{"compound": "rhombohedral Zn3In2Te6", "space_group": "R3", "method": "r²SCAN", "unit cell volume (hexagonal axes, Z = 3) [Å³]": 1065}
{"compound": "cubic Be4SbO7", "space_group": "F-43m", "method": "r²SCAN", "unit cell volume (48 atoms) [Å³]": 449.8}